Simulation summary

DFT-r2SCAN gives glassy Si₀.₇₆B₀.₂₄O₁.₇₄N₀.₀₉ (remark: a learned potential made the glass) a static dielectric constant ε0 of 3.96. DFT-r2SCAN predicts that glassy SiO₂–La₂O₃ (90.7 mol% SiO₂, 9.3 mol% La₂O₃) (remark: a learned potential made the glass) has a static dielectric constant ε0 of 6.245. DFT-r2SCAN gives glassy Si₇P₁₁Se₈₂ (at.%) (remark: a learned potential made the glass) a static dielectric constant ε0 of 9.067. DFT-r2SCAN predicts that glassy Si₆₀N₂₁H₁₉ (2.172 g/cc) (remark: a learned potential made the glass) has a static dielectric constant ε0 of 11.484. DFT-r2SCAN gives glassy (Al₂O₃)₀.₃₉₆(SiO₂)₀.₅₀₇(Y₂O₃)₀.₀₉₇ (remark: a learned potential made the glass) a static dielectric constant ε0 of 7.251. DFT-r2SCAN predicts that glassy silicon boron aluminum lithium oxide (B/(Si+B+Al+Li) = 0.17, Al/(Si+B+Al+Li) = 0.1, Li/(Si+B+Al+Li) = 0.08) (remark: a learned potential made the glass) has a static dielectric constant ε0 of 4.321. DFT-r2SCAN predicts that glassy Al₀.₅₇B₀.₂₉Si₀.₁₄O₀.₈₅N₀.₄₈ (remark: a learned potential made the glass) has a static dielectric constant ε0 of 7.400. DFT-r2SCAN predicts that amorphous Si70B19Zr11 oxynitride with 12% N (remark: a learned potential made the glass) has a static dielectric constant ε0 of 4.997. DFT-r2SCAN gives glassy Hf₀.₆₈Al₀.₃₂O₁.₄₅N₀.₂₆ (remark: a learned potential made the glass) a static dielectric constant ε0 of 17.681. DFT-r2SCAN predicts that glassy Si₃₂As₂₄Se₄₄ (at.%) (remark: a learned potential made the glass) has a static dielectric constant ε0 of 7.882. DFT-r2SCAN predicts that amorphous Si53Zn38B9 oxide (remark: a learned potential made the glass) has a static dielectric constant ε0 of 6.218. DFT-r2SCAN gives glassy Al₀.₅₇La₀.₃₄Lu₀.₀₉O₁.₁₅N₀.₂₄ (remark: a learned potential made the glass) a static dielectric constant ε0 of 16.169. DFT-r2SCAN predicts that glassy (TiO₂)₀.₆₄₆(HfO₂)₀.₃₁₂(Ta₂O₅)₀.₀₄₂ (remark: a learned potential made the glass) has a static dielectric constant ε0 of 25.005. DFT-r2SCAN predicts that glassy Ge₂₅Sb₂₄Te₁₈Se₃₃ (at.%) (remark: a learned potential made the glass) has a static dielectric constant ε0 of 30.753. DFT-r2SCAN gives glassy Hf₀.₄₃Y₀.₃₆Al₀.₂₁O₀.₈N₀.₆₁ (remark: a learned potential made the glass) a static dielectric constant ε0 of 20.759. DFT-r2SCAN gives glassy (Al₂O₃)₀.₅₃₂(HfO₂)₀.₃₈₇(Y₂O₃)₀.₀₈₁ (remark: a learned potential made the glass) a static dielectric constant ε0 of 11.217.